Calculated properties

Formula, Space group, Method, Result
zinc-blende BeSe, F-43m, DFT-r2SCAN, unit-cell volume 137.6 Å³; number of formula units Z 4
α-ZrSi, Pnma, HSEsol, unit-cell volume (8 atoms) 137.5 Å³
ruthenium carbide RuC, F-43m, r²SCAN+rVV10, unit-cell volume (8 atoms) 92.48 Å³
intermetallic SrAl2, P4/nmm, SevenNet-0 (machine-learned potential), unit-cell volume (Z = 2) 160.0 Å³; volume per atom 26.67 Å³
titanium tantalum palladium germanide Ti2TaPd3Ge3, Amm2, DFT-PBE, unit-cell volume 286.5 Å³; number of atoms in the cell 18
Ba2ZnAu, P3m1, DFT-r2SCAN, unit-cell volume (4 atoms) 164.9 Å³; volume per atom 41.23 Å³
intermetallic IrNi12Ga3, P4/mmm, MACE-MPA-0 (machine-learned potential), unit-cell volume (Z = 1) 185.2 Å³
SrB4O7, P1, DFT-PBE, unit-cell volume 133.7 Å³; number of atoms in the cell 12; volume per atom 11.14 Å³
intermetallic Mg8Bi, I4/mmm, SevenNet-0 (machine-learned potential), unit-cell volume 430.5 Å³; number of atoms in the cell 18; volume per atom 23.92 Å³
HfTaTi2N4, I4/mmm, N12, unit-cell volume (Z = 2) 160.6 Å³; volume per atom 10.04 Å³
scandium ruthenium nickel carbide Sc2Ru3Ni3C2, P-4m2, DFT-PBE, unit-cell volume 126.2 Å³; number of formula units Z 1
intermetallic Ru2CuAl, Fm-3m, OFR2, unit-cell volume 206.1 Å³; number of atoms in the cell 16; volume per atom 12.88 Å³